Calculated properties

* triclinic C9H6O7Sr (P-1, No. 2): r2SCAN+rVV10 electron eff. mass (7° off the (100) normal) 5.8 m0, electron effective mass at 2° from the b axis 13 m0
* monoclinic Cs2PmTbO4 (P2/m, No. 10): r2SCAN energy separation between the two highest valence bands 0.00 eV